DFT results

## Cu2ZnGeS3Te [Cm], +4.5% shear strain between [001] and [010]
r2SCAN results
energy relative to the unstrained cell: 4.959 meV/atom
shear stress: 1.722 GPa

## Li₂LaAlO₄ [I4̄2m], +2.4% (110) biaxial strain, out-of-plane dimension fixed
MACE-MPA-0 (machine-learned potential) results
energy relative to the unstrained cell: 9.190 meV/atom
mean in-plane stress, positive in tension: 4.954 GPa

## beta-copper mercury iodide, uniaxial strain ∥ [001]: -1.5%
MACE-MPA-0+D3(BJ) (machine-learned potential) results
energy relative to the unstrained cell: 0.264 meV/atom
uniaxial stress, positive in tension: -0.172 GPa

## CrMn₂Ni [Fm3̄m], +2.4% biaxial strain parallel to (001)
MEAM (force field) results
energy relative to the unstrained cell: 4.010 meV/atom
mean in-plane stress, positive in tension: 2.737 GPa

## LaSO [Cmce], -3.6% (010) biaxial strain, out-of-plane dimension fixed
PBEsol results
energy relative to the unstrained cell: 37.44 meV/atom
mean in-plane stress, positive in tension: -9.374 GPa

## CH₇N₇O₄ [Pc], +1.5% biaxial strain parallel to (001)
PET-OMat-S+D3(BJ) (machine-learned potential) results
energy relative to the unstrained cell: 0.181 meV/atom
mean in-plane stress, positive in tension: 0.177 GPa

## yttrium orthoaluminate [P3m1], -3% biaxial strain parallel to (0001)
GAM results
energy relative to the unstrained cell: 24.25 meV/atom
mean in-plane stress, positive in tension: -9.927 GPa

## SnSi2Ge3 [P3m1], -1.5% biaxial strain in the (0001) plane, other dimensions held
MS0 results
energy relative to the unstrained cell: 7.542 meV/atom
mean in-plane stress, positive in tension: -3.106 GPa